AlAs$_3$Ba$_3$ (Cmce, no. 64), neutral vacant As site (next to 2 Al), 28-site supercell
functional: PBEsol
remark: doubtful: the moment doesn't fit the electron count, so bands are partly filled on this k-mesh
total spin magnetic moment of the cell: 0.570 μ_B
maximum local spin moment: 0.017 μ_B

D022 Al$_3$Nb, +2% [110] uniaxial strain
functional: r²SCAN
lowest zone-center optical phonon frequency (negative if imaginary): 172.0 cm⁻¹

CTiV (R3m, no. 160)
functional: PBEsol
lowest zone-center optical phonon frequency (negative if imaginary): 261.3 cm⁻¹

I$_2$LiTl (I4/mcm, no. 140)
functional: HSE06
calculated direct gap E$_g$^dir: 2.05 eV

Pt$_5$SiTl (P4/mmm, no. 123)
functional: r²SCAN
calculated band gap: 0.00 eV

ZrGeSb (P4/nmm)
functional: phonons alone in PBEsol, at 300 K
electron mean free path λ (300 K): 10.2 nm

Br$_4$CaGe (R$\bar{3}$m, no. 166)
functional: r2SCAN+rVV10
formation enthalpy: -1.42 eV/atom

BaAuI3 (Cm)
functional: r²SCAN
formation enthalpy: -1.21 eV/atom

Ga$_3$InSSe$_3$ (P3m1, no. 156), P = 6 GPa
functional: GLLB-SC
hole conductivity effective mass (directional harmonic mean): 0.263 mₑ

CoPt$_2$Se$_4$ (Fd$\bar{3}$m, no. 227), double counting: fixed, kelvin: 600
functional: PBEsol+DMFT at 600 K with a fixed double counting
DMFT magnetic-ion character of the band-edge states (lesser of the two edge values, 0 if there is no gap or a broad band defines it): 0.0 %

Ho$_4$OsZn$_3$ (Im$\bar{3}$m, no. 229)
functional: r²SCAN
density: 10.38 g cm⁻³
energy relative to competing phases: 40 meV/atom
DOS at the Fermi level: 0.41 per eV per atom

KTaO3 (Pm-3m), at 15 GPa
functional: LAK
remark: doubtful
hole conductivity effective mass (directional harmonic mean): 1.425 mₑ

MgNi$_2$O$_4$ (P2/m, no. 10)
functional: r²SCAN
density: 4.92 g cm⁻³
cohesive energy per atom: 4.82 eV/atom

MoN$_3$Nb$_2$ (P$\bar{6}$m2, no. 187)
functional: PBE
density of states within about 0.2 eV of the Fermi energy: 0.391 states/eV per atom

FeSe$_5$Sr$_4$ (C2/m, no. 12)
functional: r²SCAN
magnetic moment per atom: 0.00 μB/atom

Li$_2$Sn$_3$ (P4/mmm, no. 123)
functional: r2SCAN, for the best-conducting or the mean polarisation
E$_{pl}$ of the lowest plasmon mode (best-conducting or average polarization): 13.34 eV

KLaNaNbO$_5$ (P4/nmm, no. 129)
functional: r²SCAN
density: 4.47 g cm⁻³
cohesive energy per atom: 5.87 eV/atom

B$_3$Ir$_2$ (C2/m, no. 12)
functional: r²SCAN
density: 13.74 g cm⁻³
energy relative to competing phases: 98 meV/atom
cohesive energy per atom: 6.67 eV/atom
DOS at the Fermi level: 0.30 per eV per atom

RbTi2HTe2 (P4/mmm)
functional: r2SCAN+rVV10
energy relative to competing phases: -24 meV/atom
DOS at the Fermi level: 0.47 per eV per atom

CsCl-type RuSi (Pm-3m), -1.5% uniaxial strain along [110]
functional: PBEsol
density: 8.740 g cm⁻³
mean nearest-neighbour distance: 2.496 Å
shortest Si–neighbor distance in the first coordination shell: 2.496 Å
longest Si bond length in the first coordination shell: 2.537 Å
avg. transverse strain ε$_T$: 0.568 %
observed: unstrained RuSi (β, B2, Pm-3m): density 8.5 g/cm³

Co$_8$Ta (I4/mmm, no. 139), non-spin-polarized
functional: r²SCAN
compression modulus: 275 GPa

cubic F$_3$H$_4$MnN (P$\bar{4}$3m, no. 215)
functional: r2SCAN+rVV10
calculated direct gap E$_g$^dir: 3.27 eV

SrPd2Zn2 (I4/mmm)
functional: r²SCAN
resistivity ρ at 300 K: 11.7 μΩ cm

CdLiO$_4$V (Cmcm, no. 63)
functional: r²SCAN
calculated band gap: 3.31 eV